Computed values

At the DFT (r2SCAN) level, monoclinic Na6(PO4)2·H2O (C2/c, no. 15) shows a distance between the nearest hydrogen and oxygen atoms of 0.99 angstrom, a distance between the nearest phosphorus and oxygen atoms of 1.54 angstrom and a distance between the nearest sodium and oxygen atoms of 2.25 angstrom.
At the DFT (r2SCAN) level, tetragonal YSrF5 (P4/mmm, no. 123) shows a distance between the nearest yttrium and fluorine atoms of 2.27 angstrom and a distance between the nearest strontium and fluorine atoms of 2.68 angstrom.
At the DFT (r2SCAN) level, tetragonal Al2Zn2Sr (I4/mmm, no. 139) shows a shortest Zn–Zn bond length of 2.57 angstrom, a distance between the nearest zinc and aluminum atoms of 2.62 angstrom and a distance between the nearest strontium and zinc atoms of 3.26 angstrom.
At the DFT (r2SCAN) level, orthorhombic Ga2AgLa6 (Immm, no. 71) shows a shortest Ga–Ga bond length of 2.56 angstrom, a distance between the nearest lanthanum and gallium atoms of 3.09 angstrom and a distance between the nearest lanthanum and silver atoms of 3.25 angstrom.
According to DFT (r2SCAN), Ti4IrCu (P4/mmm) has a distance between the nearest titanium and iridium atoms of 2.67 angstrom and a distance between the nearest titanium and copper atoms of 2.69 angstrom.
At the r²SCAN+rVV10 level, monoclinic Bi2Cs5Te5 (C2/m, no. 12) shows a distance between the nearest bismuth and tellurium atoms of 2.90 angstrom and a distance between the nearest cesium and tellurium atoms of 3.70 angstrom.
According to DFT (r2SCAN), tetragonal PdYAs2 (P4/nmm, no. 129) has a distance between the nearest palladium and arsenic atoms of 2.56 angstrom, a shortest As–As bond length of 2.85 angstrom and a distance between the nearest yttrium and arsenic atoms of 3.02 angstrom.
According to DFT (r2SCAN), Ba(O2)2 (P21/c) has a shortest O–O bond length of 1.32 angstrom and a distance between the nearest barium and oxygen atoms of 2.73 angstrom.
At the DFT (r2SCAN) level, Pd2CuAg3 (P-1) shows a distance between the nearest copper and silver atoms of 2.68 angstrom, a distance between the nearest palladium and copper atoms of 2.69 angstrom and a distance between the nearest palladium and silver atoms of 2.74 angstrom.
According to r²SCAN+U, rhombohedral Pu3ThCs2O12 (R-3, no. 148) has a distance between the nearest plutonium and oxygen atoms of 1.92 angstrom, a distance between the nearest thorium and oxygen atoms of 2.30 angstrom and a distance between the nearest cesium and oxygen atoms of 3.34 angstrom.
At the DFT (r2SCAN) level, monoclinic Zn4Ag2Sr3 (C2/m, no. 12) shows a shortest Zn–Zn bond length of 2.54 angstrom, a distance between the nearest silver and zinc atoms of 2.65 angstrom and a distance between the nearest strontium and zinc atoms of 3.35 angstrom.
According to DFT (r2SCAN), MgZn3Al3 (P63/m) has a distance between the nearest zinc and aluminum atoms of 2.65 angstrom and a distance between the nearest magnesium and zinc atoms of 2.78 angstrom.
At the DFT (r2SCAN) level, orthorhombic Al2ZnAg5 (Pbam, no. 55) shows a distance between the nearest silver and zinc atoms of 2.66 angstrom and a distance between the nearest silver and aluminum atoms of 2.74 angstrom.
According to r²SCAN+rVV10, SrCaMgBi2 (Cmc21) has a distance between the nearest magnesium and bismuth atoms of 2.88 angstrom, a distance between the nearest calcium and bismuth atoms of 3.22 angstrom and a distance between the nearest strontium and bismuth atoms of 3.39 angstrom.
According to r²SCAN+U, trigonal MoSnNaF6 (P-31c, no. 163) has a distance between the nearest molybdenum and fluorine atoms of 2.07 angstrom, a distance between the nearest sodium and fluorine atoms of 2.27 angstrom and a distance between the nearest tin and fluorine atoms of 2.41 angstrom.
According to DFT (r2SCAN), tetragonal Ga2RhNb (P4/mmm, no. 123) has a distance between the nearest rhodium and gallium atoms of 2.58 angstrom and a distance between the nearest niobium and gallium atoms of 2.82 angstrom.
At the r²SCAN+U level, monoclinic BaMo2P4O14 (C2/c, no. 15) shows a distance between the nearest phosphorus and oxygen atoms of 1.50 angstrom, a distance between the nearest molybdenum and oxygen atoms of 2.10 angstrom and a distance between the nearest barium and oxygen atoms of 2.80 angstrom.
At the r²SCAN+U level, triclinic WBaTl2F8 (P-1, no. 2) shows a distance between the nearest tungsten and fluorine atoms of 1.94 angstrom, a distance between the nearest thallium and fluorine atoms of 2.57 angstrom and a distance between the nearest barium and fluorine atoms of 2.63 angstrom.
According to r²SCAN+rVV10, monoclinic C7H7ClCuN (P2_1/c, no. 14) has a distance between the nearest hydrogen and carbon atoms of 1.08 angstrom, a distance between the nearest nitrogen and carbon atoms of 1.34 angstrom, a shortest C–C bond length of 1.38 angstrom, a distance between the nearest nitrogen and copper atoms of 1.97 angstrom and a distance between the nearest copper and chlorine atoms of 2.24 angstrom.
At the DFT (r2SCAN) level, orthorhombic Y2AsO (Pmmn, no. 59) shows a distance between the nearest yttrium and oxygen atoms of 2.24 angstrom and a distance between the nearest yttrium and arsenic atoms of 2.93 angstrom.
According to DFT (r2SCAN), monoclinic In2Mg4Ba3 (C2/m, no. 12) has a distance between the nearest magnesium and indium atoms of 3.07 angstrom and a distance between the nearest barium and magnesium atoms of 3.56 angstrom.
According to DFT (r2SCAN), monoclinic MoW3 (P2/m, no. 10) has a distance between the nearest tungsten and molybdenum atoms of 2.74 angstrom and a shortest W–W bond length of 2.74 angstrom.
According to DFT (r2SCAN), cubic BiSc7 (Fm-3m, no. 225) has a distance between the nearest scandium and bismuth atoms of 3.26 angstrom and a shortest Sc–Sc bond length of 3.26 angstrom.
At the r²SCAN+rVV10 level, tetragonal NpOCl4 (I4/m, no. 87) shows a distance between the nearest neptunium and oxygen atoms of 2.02 angstrom and a distance between the nearest neptunium and chlorine atoms of 2.46 angstrom.
According to DFT (r2SCAN), Hf2Ni2Ir (P4/mbm) has a shortest Ni–Ni bond length of 2.33 angstrom, a distance between the nearest hafnium and nickel atoms of 2.50 angstrom and a distance between the nearest nickel and iridium atoms of 2.73 angstrom.
According to DFT (r2SCAN), rhombohedral AlPdMgBa (R3m, no. 160) has a distance between the nearest palladium and aluminum atoms of 2.61 angstrom, a distance between the nearest magnesium and palladium atoms of 2.73 angstrom and a distance between the nearest barium and magnesium atoms of 3.46 angstrom.
According to r²SCAN+U, tetragonal FeLaBaO4 (I4mm, no. 107) has a distance between the nearest iron and oxygen atoms of 1.98 angstrom, a distance between the nearest lanthanum and oxygen atoms of 2.38 angstrom and a distance between the nearest barium and oxygen atoms of 2.54 angstrom.
According to r²SCAN+rVV10, monoclinic UAc2Rb2Se6 (C2/m, no. 12) has a distance between the nearest uranium and selenium atoms of 2.85 angstrom, a distance between the nearest actinium and selenium atoms of 3.09 angstrom and a distance between the nearest rubidium and selenium atoms of 3.46 angstrom.
At the DFT (r2SCAN) level, Y2Rh4GaGe3 (P-4m2) shows a distance between the nearest rhodium and germanium atoms of 2.39 angstrom, a distance between the nearest rhodium and gallium atoms of 2.48 angstrom and a distance between the nearest yttrium and rhodium atoms of 3.16 angstrom.
At the DFT (r2SCAN) level, monoclinic Au3Ti4Zr2N3 (C2/c, no. 15) shows a distance between the nearest titanium and nitrogen atoms of 2.07 angstrom, a distance between the nearest zirconium and nitrogen atoms of 2.30 angstrom and a distance between the nearest titanium and gold atoms of 2.82 angstrom.
At the DFT (r2SCAN) level, Pd2Si (Pnma) shows a distance between the nearest palladium and silicon atoms of 2.34 angstrom.
According to r²SCAN+rVV10, monoclinic Ti3Cs4S14 (C2/c, no. 15) has a shortest S–S bond length of 2.07 angstrom, a distance between the nearest titanium and sulfur atoms of 2.28 angstrom and a distance between the nearest cesium and sulfur atoms of 3.38 angstrom.